Simulation summary

YHf2N3 (space group P-3m1) by HISS -> conventional cell volume 73.71 Å³, number of atoms in the cell 6
NaLi7O4 (space group P-43m) by PET-OMat-S (machine-learned potential) -> conventional cell volume 109.6 Å³, number of atoms in the cell 12, volume per atom 9.132 Å³
Cu12Mo3O16(SO4)5 (space group Pm) by r2SCAN+U -> conventional cell volume 674.2 Å³, number of atoms in the cell 56
Sn4S3Te (space group Amm2) by SevenNet-0 (machine-learned potential) -> conventional cell volume (16 atoms) 447.9 Å³, volume per atom 27.99 Å³